YScN₂ (R3̄m, #166) was studied in r²SCAN + spin-orbit coupling (remark: The undoped crystal's own electrons and holes change the coefficient by 10 μV/K or more up to 10¹⁹ per cm³ at 600 K and up to 10¹⁹ at 900 K, and the second set's often at heavier doping and lower temperature too. Those values, of which some even have their sign reversed, hang on the gap, and on giving electrons and holes the same relaxation time. r2SCAN usually makes a gap too narrow. HSE06 gives these bands a gap of 0.94 eV), where its 300 K thermoelectric power (TEP) without doping equals -322 uV/K, its 600 K thermoelectric power (TEP) without doping equals -173 uV/K and its 900 K thermoelectric power (TEP) without doping equals -121 uV/K. Within r²SCAN + spin-orbit coupling, AgCdGaTe₃ (Cm, #8) (remark: The undoped crystal's own electrons and holes change the coefficient by 10 μV/K or more up to 10¹⁹ per cm³ at 600 K and up to 10¹⁹ at 900 K, and the second set's often at heavier doping and lower temperature too. Those values, of which some even have their sign reversed, hang on the gap, and on giving electrons and holes the same relaxation time. r2SCAN usually makes a gap too narrow. HSE06 gives these bands a gap of 0.61 eV) is found to have an undoped Seebeck coefficient along the best-conducting direction at 300 K of -68 uV/K, an undoped Seebeck coefficient along the best-conducting direction at 600 K of -43 uV/K, an undoped Seebeck coefficient along the best-conducting direction at 900 K of -58 uV/K, an intrinsic Seebeck coefficient along the second most conductive axis at 300 K of -311 uV/K, an intrinsic Seebeck coefficient along the second most conductive axis at 600 K of -173 uV/K and an intrinsic Seebeck coefficient along the second most conductive axis at 900 K of -120 uV/K.